Simulation summary

r2SCAN meta-GGA gives AlCu6Zn5 (space group Cmmm) an imaginary dielectric function ε2 (interband only) at 0.5 eV of 25, an imaginary dielectric function ε2 (interband only) at 0.75 eV of 6.2, an imaginary dielectric function ε2 (interband only) at 1 eV of 2.5, an imaginary dielectric function ε2 (interband only) at 1.25 eV of 1.3, an imaginary dielectric function ε2 (interband only) at 1.5 eV of 0.87 and an imaginary dielectric function ε2 (interband only) at 2 eV of 1.3.

r2SCAN meta-GGA predicts that As3BiLa2Ni4 (space group P-4m2) has an imaginary dielectric function ε2 (interband only) at 0.5 eV of 78, an imaginary dielectric function ε2 (interband only) at 0.75 eV of 32, an imaginary dielectric function ε2 (interband only) at 1 eV of 25, an imaginary dielectric function ε2 (interband only) at 1.25 eV of 19, an imaginary dielectric function ε2 (interband only) at 1.5 eV of 14 and an imaginary dielectric function ε2 (interband only) at 2 eV of 15.

r2SCAN meta-GGA predicts that CuNi2Zn (space group Cm) has an imaginary dielectric function ε2 (interband only) at 3 eV of 11 and an imaginary dielectric function ε2 (interband only) at 5 eV of 9.7.

r2SCAN meta-GGA gives Al2Pt5Sr (space group Immm) an imaginary dielectric function ε2 (interband only) at 0.5 eV of 34, an imaginary dielectric function ε2 (interband only) at 0.75 eV of 28, an imaginary dielectric function ε2 (interband only) at 1 eV of 30, an imaginary dielectric function ε2 (interband only) at 1.25 eV of 26, an imaginary dielectric function ε2 (interband only) at 1.5 eV of 22 and an imaginary dielectric function ε2 (interband only) at 2 eV of 24.

r2SCAN meta-GGA predicts that MoNiPt (space group Imm2) has an imaginary dielectric function ε2 (interband only) at 0.5 eV of 59, an imaginary dielectric function ε2 (interband only) at 0.75 eV of 53, an imaginary dielectric function ε2 (interband only) at 1 eV of 50, an imaginary dielectric function ε2 (interband only) at 1.25 eV of 39, an imaginary dielectric function ε2 (interband only) at 1.5 eV of 39 and an imaginary dielectric function ε2 (interband only) at 2 eV of 36.

r2SCAN+rVV10 predicts that AgTa4Te8 (space group R-3m) has an imaginary dielectric function ε2 (interband only) at 0.5 eV of 19, an imaginary dielectric function ε2 (interband only) at 0.75 eV of 15, an imaginary dielectric function ε2 (interband only) at 1 eV of 18, an imaginary dielectric function ε2 (interband only) at 1.25 eV of 17, an imaginary dielectric function ε2 (interband only) at 1.5 eV of 13 and an imaginary dielectric function ε2 (interband only) at 2 eV of 6.3.

r2SCAN meta-GGA predicts that CaRuIn4 (space group Cmcm) has an imaginary dielectric function ε2 (interband only) at 3 eV of 12 and an imaginary dielectric function ε2 (interband only) at 5 eV of 6.0.

r2SCAN meta-GGA gives AlBa2Ge (space group Amm2) an imaginary dielectric function ε2 (interband only) at 0.5 eV of 6.6, an imaginary dielectric function ε2 (interband only) at 0.75 eV of 11, an imaginary dielectric function ε2 (interband only) at 1 eV of 13, an imaginary dielectric function ε2 (interband only) at 1.25 eV of 14, an imaginary dielectric function ε2 (interband only) at 1.5 eV of 14 and an imaginary dielectric function ε2 (interband only) at 2 eV of 13.

r2SCAN meta-GGA predicts that AgNScZr2 (space group P4/mmm) has an imaginary dielectric function ε2 (interband only) at 3 eV of 10 and an imaginary dielectric function ε2 (interband only) at 5 eV of 7.6.

r2SCAN meta-GGA predicts that Mg3Pd2Y2 (space group C2/m) has an imaginary dielectric function ε2 (interband only) at 3 eV of 5.9 and an imaginary dielectric function ε2 (interband only) at 5 eV of 5.5.

r2SCAN meta-GGA predicts that RhPt3Ga (space group Cmcm) has an imaginary dielectric function ε2 (interband only) at 0.5 eV of 87, an imaginary dielectric function ε2 (interband only) at 0.75 eV of 73, an imaginary dielectric function ε2 (interband only) at 1 eV of 61, an imaginary dielectric function ε2 (interband only) at 1.25 eV of 56, an imaginary dielectric function ε2 (interband only) at 1.5 eV of 40 and an imaginary dielectric function ε2 (interband only) at 2 eV of 30.

r2SCAN meta-GGA predicts that K8Au2OSe (space group Cmmm) has an imaginary dielectric function ε2 (interband only) at 3 eV of 3.0 and an imaginary dielectric function ε2 (interband only) at 5 eV of 2.0.

r2SCAN meta-GGA gives Sr2Rh (space group Pnma) an imaginary dielectric function ε2 (interband only) at 3 eV of 9.7 and an imaginary dielectric function ε2 (interband only) at 5 eV of 3.3.

r2SCAN meta-GGA predicts that Ag3GaSr2 (space group Fmmm) has an imaginary dielectric function ε2 (interband only) at 0.5 eV of 65, an imaginary dielectric function ε2 (interband only) at 0.75 eV of 31, an imaginary dielectric function ε2 (interband only) at 1 eV of 25, an imaginary dielectric function ε2 (interband only) at 1.25 eV of 21, an imaginary dielectric function ε2 (interband only) at 1.5 eV of 21 and an imaginary dielectric function ε2 (interband only) at 2 eV of 8.4.

r2SCAN meta-GGA gives Sc4Pd5Pt4 (space group I4/m) an imaginary dielectric function ε2 (interband only) at 0.5 eV of 64, an imaginary dielectric function ε2 (interband only) at 0.75 eV of 35, an imaginary dielectric function ε2 (interband only) at 1 eV of 23, an imaginary dielectric function ε2 (interband only) at 1.25 eV of 27, an imaginary dielectric function ε2 (interband only) at 1.5 eV of 28 and an imaginary dielectric function ε2 (interband only) at 2 eV of 22.

r2SCAN meta-GGA predicts that NdPdZn (space group P-62m) has an imaginary dielectric function ε2 (interband only) at 3 eV of 10 and an imaginary dielectric function ε2 (interband only) at 5 eV of 5.9.

r2SCAN meta-GGA predicts that C2CuZr4 (space group Cmcm) has an imaginary dielectric function ε2 (interband only) at 3 eV of 11 and an imaginary dielectric function ε2 (interband only) at 5 eV of 9.6.

r2SCAN meta-GGA gives Mg2PtZn6 (space group P-3m1) an imaginary dielectric function ε2 (interband only) at 0.5 eV of 141, an imaginary dielectric function ε2 (interband only) at 0.75 eV of 88, an imaginary dielectric function ε2 (interband only) at 1 eV of 58, an imaginary dielectric function ε2 (interband only) at 1.25 eV of 38, an imaginary dielectric function ε2 (interband only) at 1.5 eV of 25 and an imaginary dielectric function ε2 (interband only) at 2 eV of 16.

r2SCAN meta-GGA predicts that Ca2InIr2 (space group C2/c) has an imaginary dielectric function ε2 (interband only) at 0.5 eV of 31, an imaginary dielectric function ε2 (interband only) at 0.75 eV of 24, an imaginary dielectric function ε2 (interband only) at 1 eV of 22, an imaginary dielectric function ε2 (interband only) at 1.25 eV of 20, an imaginary dielectric function ε2 (interband only) at 1.5 eV of 18 and an imaginary dielectric function ε2 (interband only) at 2 eV of 16.

r2SCAN+rVV10 gives AsAuLa4S2 (space group P2/m) an imaginary dielectric function ε2 (interband only) at 0.5 eV of 37, an imaginary dielectric function ε2 (interband only) at 0.75 eV of 33, an imaginary dielectric function ε2 (interband only) at 1 eV of 20, an imaginary dielectric function ε2 (interband only) at 1.25 eV of 15, an imaginary dielectric function ε2 (interband only) at 1.5 eV of 11 and an imaginary dielectric function ε2 (interband only) at 2 eV of 3.6.

r2SCAN meta-GGA gives CaSc5Au6 (space group Immm) an imaginary dielectric function ε2 (interband only) at 3 eV of 7.7 and an imaginary dielectric function ε2 (interband only) at 5 eV of 6.5.

r2SCAN meta-GGA predicts that C2LaRu2 (space group Fddd) has an imaginary dielectric function ε2 (interband only) at 3 eV of 16 and an imaginary dielectric function ε2 (interband only) at 5 eV of 10.

r2SCAN meta-GGA gives AlHf4Zn3 (space group Pmm2) an imaginary dielectric function ε2 (interband only) at 3 eV of 8.9 and an imaginary dielectric function ε2 (interband only) at 5 eV of 11.

r2SCAN meta-GGA predicts that ordered ZrAs0.2P0.8 (space group Immm) has an imaginary dielectric function ε2 (interband only) at 0.5 eV of 51, an imaginary dielectric function ε2 (interband only) at 0.75 eV of 22, an imaginary dielectric function ε2 (interband only) at 1 eV of 15, an imaginary dielectric function ε2 (interband only) at 1.25 eV of 11, an imaginary dielectric function ε2 (interband only) at 1.5 eV of 8.4 and an imaginary dielectric function ε2 (interband only) at 2 eV of 7.4.

r2SCAN meta-GGA gives B2Rh9Sn3Y3 (space group P-62m) an imaginary dielectric function ε2 (interband only) at 3 eV of 12 and an imaginary dielectric function ε2 (interband only) at 5 eV of 10.

r2SCAN meta-GGA predicts that CaSc3Se4 (space group P4/mmm) has an imaginary dielectric function ε2 (interband only) at 0.5 eV of 11, an imaginary dielectric function ε2 (interband only) at 0.75 eV of 30, an imaginary dielectric function ε2 (interband only) at 1 eV of 10, an imaginary dielectric function ε2 (interband only) at 1.25 eV of 5.5, an imaginary dielectric function ε2 (interband only) at 1.5 eV of 2.7 and an imaginary dielectric function ε2 (interband only) at 2 eV of 1.3.

r2SCAN meta-GGA gives LaAg8In3 (space group P3m1) an imaginary dielectric function ε2 (interband only) at 0.5 eV of 145, an imaginary dielectric function ε2 (interband only) at 0.75 eV of 102, an imaginary dielectric function ε2 (interband only) at 1 eV of 67, an imaginary dielectric function ε2 (interband only) at 1.25 eV of 55, an imaginary dielectric function ε2 (interband only) at 1.5 eV of 36 and an imaginary dielectric function ε2 (interband only) at 2 eV of 17.

r2SCAN meta-GGA gives CuInN2Zr4 (space group P-6m2) an imaginary dielectric function ε2 (interband only) at 3 eV of 14 and an imaginary dielectric function ε2 (interband only) at 5 eV of 8.3.

r2SCAN meta-GGA predicts that PtAgAu2 (space group P4/mmm) has an imaginary dielectric function ε2 (interband only) at 3 eV of 8.8 and an imaginary dielectric function ε2 (interband only) at 5 eV of 5.5.

r2SCAN meta-GGA gives CuRhTi (space group C2/c) an imaginary dielectric function ε2 (interband only) at 3 eV of 22 and an imaginary dielectric function ε2 (interband only) at 5 eV of 11.

r2SCAN meta-GGA predicts that Ge2Ni2Pd (space group Immm) has an imaginary dielectric function ε2 (interband only) at 0.5 eV of 57, an imaginary dielectric function ε2 (interband only) at 0.75 eV of 34, an imaginary dielectric function ε2 (interband only) at 1 eV of 22, an imaginary dielectric function ε2 (interband only) at 1.25 eV of 19, an imaginary dielectric function ε2 (interband only) at 1.5 eV of 18 and an imaginary dielectric function ε2 (interband only) at 2 eV of 16.

r2SCAN meta-GGA predicts that Sc2ZrNbN4 (space group P2/m) has an imaginary dielectric function ε2 (interband only) at 3 eV of 2.7 and an imaginary dielectric function ε2 (interband only) at 5 eV of 5.4.